{"formula": "orthorhombic GaInMg5", "sg": "Ima2", "xc": "DFT-r2SCAN", "unit cell volume [Å³]": 602.8, "number of formula units Z": 4}
{"formula": "cubic barium stannate", "sg": "Pm-3m", "xc": "optB88-vdW", "cell volume [Å³]": 74.40, "number of atoms in the cell": 5}
{"formula": "cubic BiLaNaSb3O11", "sg": "P23", "xc": "DFT-r2SCAN", "unit cell volume (Z = 4) [Å³]": 872.4, "volume per atom [Å³]": 12.83}
{"formula": "orthorhombic Nb2AsP", "sg": "Imm2", "xc": "DFT-PBE", "volume of the unit cell (8 atoms) [Å³]": 134.5}
{"formula": "rhombohedral Al2YLaO6", "sg": "R32", "xc": "LAK", "volume of the unit cell (hexagonal axes, 30 atoms) [Å³]": 322.4}
{"formula": "tetragonal AuPt4Mn5", "sg": "P4/mmm", "xc": "r²SCAN+rVV10", "remark": "not the ground state", "unit cell volume (Z = 1) [Å³]": 150.9}
{"formula": "tetragonal Pd2Co2SbAs", "sg": "P4mm", "xc": "DFT-HSE06", "unit-cell volume [Å³]": 87.43, "number of atoms in the cell": 6}
{"formula": "hexagonal GaTmO3", "sg": "P63cm", "xc": "DFT-r2SCAN", "volume of the conventional unit cell (30 atoms) [Å³]": 354.9}
{"formula": "RbNa2BaH5", "sg": "Amm2", "xc": "DFT-r2SCAN", "unit-cell volume [Å³]": 323.8, "number of atoms in the cell": 18}
{"formula": "Ca3Ag2Zn7", "sg": "R-3m", "xc": "r²SCAN+D3(BJ)", "conventional cell volume (hexagonal axes, 36 atoms) [Å³]": 664.6}
{"formula": "KPtF6", "sg": "R-3m", "xc": "DFT-PBEsol", "unit-cell volume (hexagonal axes) [Å³]": 366.6, "number of atoms in the cell": 24}
{"formula": "monoclinic HgHo2O4", "sg": "C2/m", "xc": "DFT-r2SCAN", "unit cell volume [Å³]": 217.4, "number of formula units Z": 2}
{"formula": "monoclinic FeMnSi2", "sg": "P21", "xc": "DFT-r2SCAN", "unit cell volume [Å³]": 90.90, "number of atoms in the cell": 8}
{"formula": "ZrNbSb", "sg": "I4/mmm", "xc": "DFT-PBEsol", "cell volume [Å³]": 247.0, "number of atoms in the cell": 12, "volume per atom [Å³]": 20.58}
{"formula": "tetragonal Ga9Fe2", "sg": "I4/mmm", "xc": "DFT-PBE", "cell volume V (22 atoms) [Å³]": 377.7}
{"formula": "kesterite copper zinc silicon sulfide", "sg": "I-4", "xc": "PET-MAD-S 1.6 (machine-learned potential)", "cell volume (16 atoms) [Å³]": 287.0}